Within r²SCAN+rVV10, InLaSe2 (Amm2) is found to have a cell volume per atom of 26.2 Å3/atom.
YIr3B2 (P6/mmm) was studied in r2SCAN, where its main component Vzz of the EFG tensor at Y equals 7.47 ×10²¹ V/m², its Y quadrupolar asymmetry parameter ηQ equals 0.00 and its B quadrupolar asymmetry parameter ηQ equals 0.00.